r2SCAN run on Li-Ir compound Li2Ir (space group P6/mmm, hexagonal) finished: unit cell volume = 39.54 Å³, number of formula units Z = 1
LDA run on CuNa2ClBr2 (space group P3m1, trigonal) finished: unit cell volume = 124.4 Å³, number of atoms in the cell = 6
r2SCAN run on Sn2PbSe2Te (space group P3m1, trigonal) finished: unit cell volume (Z = 1) = 179.5 Å³
r2SCAN run on PbSi5 (lead silicide) (space group Fmm2, orthorhombic) finished: unit cell volume = 1158 Å³, number of atoms in the cell = 48
HSE12 run on AlGaZnSeTe3 (space group P1, triclinic) finished: unit cell volume = 204.8 Å³, number of formula units Z = 1, volume per atom = 29.25 Å³
PET-OMAD-S+D3(BJ) (machine-learned potential) run on GaAlAs2 (gallium aluminum arsenide) (space group P-4m2, tetragonal) finished: unit cell volume = 177.1 Å³, number of formula units Z = 2
r2SCAN run on Zn3Be3S5Se (space group P3m1, trigonal) finished: unit cell volume (12 atoms) = 209.7 Å³, volume per atom = 17.48 Å³
SCAN+rVV10 run on Mo-Rh-Pt compound Mo2RhPt (space group Cmmm, orthorhombic) finished: unit cell volume (Z = 2) = 116.0 Å³
PET-OMat-S (machine-learned potential) run on ordered Hf0.25Zr0.75Si (space group Pm, monoclinic) finished: unit cell volume (8 atoms) = 140.6 Å³
r2SCAN run on AlCa2SbO6 (space group P21/c, monoclinic) finished: unit cell volume (20 atoms) = 220.4 Å³, volume per atom = 11.02 Å³
r2SCAN run on Sc2RhAl (space group P4/mmm) finished: unit cell volume (4 atoms) = 71.80 Å³, volume per atom = 17.95 Å³
r2SCAN run on Pa2BeB10 (protactinium beryllium boride) (space group Pbam, orthorhombic) finished: unit cell volume (26 atoms) = 244.1 Å³, volume per atom = 9.390 Å³
r2SCAN run on Os-Pt compound Os4Pt (space group P63/mmc, hexagonal) finished: unit cell volume = 142.7 Å³, number of formula units Z = 2
r2SCAN+rVV10 run on InBO2 (space group P-6m2, hexagonal) finished: unit cell volume = 174.7 Å³, number of atoms in the cell = 12, volume per atom = 14.56 Å³
PET-MAD-S 1.6 (machine-learned potential) run on RbMg2Zn2Bi3 (space group R-3m) finished: unit cell volume (hexagonal axes, 24 atoms) = 743.4 Å³
r2SCAN run on Y5NiSe4 (yttrium nickel selenide) (space group I4/m, tetragonal) finished: unit cell volume = 478.2 Å³, number of formula units Z = 2
r2SCAN+rVV10 run on LiCdGaS3 (lithium cadmium gallium sulfide) (space group Cc, monoclinic) finished: unit cell volume = 513.8 Å³, number of formula units Z = 4
PBEsol+SOC run on Au12InSi (gold indium silicide) (space group R-3, rhombohedral) finished: unit cell volume (hexagonal axes, 42 atoms) = 722.3 Å³
rev-vdW-DF2 run on BTeF (space group P3m1, trigonal) finished: unit cell volume = 59.19 Å³, number of atoms in the cell = 3
r2SCAN+rVV10 run on RbIn5S8 (rubidium indium sulfide) (space group C2/m, monoclinic) finished: unit cell volume (Z = 2) = 661.9 Å³
PBEsol run on Nb4B2SnSe (space group P-6m2, hexagonal) finished: unit cell volume = 123.1 Å³, number of formula units Z = 1
PBEsol run on SrTcRhSi2 (strontium technetium rhodium silicide) (space group I-4m2, tetragonal) finished: unit cell volume (Z = 2) = 179.4 Å³
PBEsol run on Au2AgIn (space group I-4m2) finished: unit cell volume = 142.6 Å³, number of formula units Z = 2
r2SCAN run on Sc-Ir-Al compound Sc2Ir2Al (space group Immm, orthorhombic) finished: unit cell volume = 176.9 Å³, number of atoms in the cell = 10
HSE06 run on ScN (scandium nitride) (space group P42/mnm, tetragonal) finished: unit cell volume = 118.0 Å³, number of atoms in the cell = 8
PET-MAD-S 1.6 (machine-learned potential) run on CdHF (space group F-43m) finished: unit cell volume = 148.5 Å³, number of formula units Z = 4, volume per atom = 12.38 Å³
r2SCAN50 run on AuRhS2 (gold rhodium sulfide) (space group P2/c, monoclinic) finished: unit cell volume = 144.9 Å³, number of formula units Z = 2
r2SCAN+rVV10 run on Y8N7 (yttrium nitride) (space group Fm-3m, cubic) finished: unit cell volume = 938.4 Å³, number of atoms in the cell = 60, volume per atom = 15.64 Å³
PBEsol run on Ru5Ge (ruthenium germanide) (space group P-3m1, trigonal) finished: unit cell volume (6 atoms) = 82.20 Å³
LDA run on Ac2NOCl (space group I-4m2, tetragonal) finished: unit cell volume = 221.9 Å³, number of atoms in the cell = 10, volume per atom = 22.19 Å³
HSE06 run on Mg-La-Y compound Mg4La5Y3 (space group I4/mmm, tetragonal) finished: unit cell volume = 773.6 Å³, number of formula units Z = 2
PET-OMAD-S (machine-learned potential) run on Ir-Ag-Zn compound Ir2AgZn3 (space group Cmmm, orthorhombic) finished: unit cell volume (12 atoms) = 165.8 Å³